{"compound": "Bi5O7F", "space_group": "C2/m", "method": "HSE06 hybrid DFT", "calculated least direct gap [eV]": 3.51, "calculated band gap with spin-orbit coupling [eV]": 3.12, "calculated least direct gap with spin-orbit coupling [eV]": 3.35}
{"compound": "In5As3S3", "space_group": "Pmm2", "system": "holes", "method": "HSE06+SOC", "Seebeck coefficient at 900 K (doping 1e+18 per cm³) [μV/K]": 534, "Seebeck coefficient at 900 K (doping 1e+19 per cm³) [μV/K]": 341, "Seebeck coefficient at 900 K (doping 1e+20 per cm³) [μV/K]": 149, "Seebeck coefficient at 900 K (doping 1e+21 per cm³) [μV/K]": 53}
{"compound": "SrCuCmS3", "space_group": "Cmcm", "method": "r2SCAN meta-GGA", "energy above hull [meV/atom]": 0.0, "cohesive energy [eV/atom]": 4.93, "density [g/cm³]": 6.07, "net moment [μB per formula unit]": 0.00, "formation energy with spin-orbit coupling [eV/atom]": -1.868}
{"compound": "Y4ZnSe3", "space_group": "Pm-3m", "method": "r2SCAN meta-GGA", "interband ε2 (3 eV)": 5.9, "interband ε2 (5 eV)": 6.8}
{"compound": "AgSO4", "space_group": "I-4", "method": "revTPSS", "remark": "doubtful: it includes the strain energy of another functional's geometry", "formation energy [eV/atom]": -0.80}
{"compound": "Zn4S2SeTe", "space_group": "Pm", "system": "ε_[100] = +1.6%, uniaxial", "method": "DFT-LDA", "volume [Å³/atom]": 21.6}
{"compound": "MOF-76 (C9H3DyO6)", "method": "r2SCAN+rVV10", "remark": "4f levels left out", "energy above hull [meV/atom]": 190, "density [g/cm³]": 1.69}
{"compound": "FeNi2Zn", "space_group": "Fm-3m", "system": "double counting: fixed, bands: r2scan, kelvin: 600", "method": "r2SCAN+DMFT at 600 K with a fixed double counting", "magnetic ions' share of the states at the poorer edge of the gap by DMFT, taken as 0 if there is no gap or a wide band sets it [%]": 0.00, "mean lasting moment of the Fe atoms by DMFT [μB]": 2.44}
{"compound": "Nb8V", "space_group": "I4/mmm", "system": "ε_[001] = -2.4%, uniaxial", "method": "GFN1-xTB (tight binding)", "volume [Å³/atom]": 17.7}
{"compound": "Ca4AgAl", "space_group": "P4/mmm", "method": "r2SCAN meta-GGA", "absorption of a small sphere in water (400 to 700 nm) [μm²/μm³]": 49, "absorption of a small sphere in water (700 to 1350 nm) [μm²/μm³]": 5.3}
{"compound": "Y7ScO12", "space_group": "C2/c", "system": "holes", "method": "r2SCAN+SOC", "remark": "The holes are so heavy that they may hop rather than move in bands, which the calculation assumes", "Seebeck coefficient at 600 K (doping 1e+18 per cm³) [μV/K]": 811, "Seebeck coefficient at 600 K (doping 1e+19 per cm³) [μV/K]": 612, "Seebeck coefficient at 600 K (doping 1e+20 per cm³) [μV/K]": 414, "Seebeck coefficient at 600 K (doping 1e+21 per cm³) [μV/K]": 214}
{"compound": "Sr7BePt8F48", "space_group": "R-3", "method": "r2SCAN0", "formation energy [eV/atom]": -2.61}